Computed values

Formula  Space group  Functional  Result
CuTlSe2  I-42d  PBE+D3(BJ)  unit-cell volume (16 atoms) 412.1 Å³; volume per atom 25.76 Å³
Ba₂NiPtRu₂Ge₄  P4̄m2, tetragonal  DFT-r2SCAN  unit-cell volume 213.0 Å³; number of formula units Z 1